| compound | functional | interface energy [J/m²] |
|---|---|---|
| RuB2 deposited on AlGaN2(10-10) | r²SCAN | 1.66 |
| LaSi2 deposited on SiGe(001) | r²SCAN | 0.76 |
| Ti2Pd deposited on Si(111) | r²SCAN | 0.05 |
| HfB2 deposited on CdTe(001) | r²SCAN | 1.96 |
| ScB12 deposited on ZnO(000-1) | r²SCAN | -1.58 |
| VSb2 deposited on InP(110) | r²SCAN | 0.82 |
| Ta deposited on AlSb(001) | r²SCAN | 0.93 |
| Ta deposited on Ga2AsP(110) | r²SCAN | -0.14 |
| LaB6 on O-terminated diamond(001) | r²SCAN | -1.78 |
| YSi deposited on Si(110), with S segregation | r²SCAN | 0.39 |
| LaB6 on ZnS(110) | r²SCAN | 0.89 |
| NiGe deposited on c-BN(110) | r²SCAN | 3.82 |
| ScAl3 deposited on 6H-SiC(0001) | r²SCAN | 1.63 |
| Ni2Si deposited on Si(111), with Ge segregation | r²SCAN | 0.52 |
| Ru deposited on α-Ga2O3(0001) | r²SCAN | 2.80 |
| NiSi deposited on CdS(0001) | r²SCAN | 1.28 |